Simulation summary

With r²SCAN, we obtain for MgW2Rh9 (P4/mmm) a reflectance dip wavelength of 610 nm and a reflectivity at the dip of 64 %.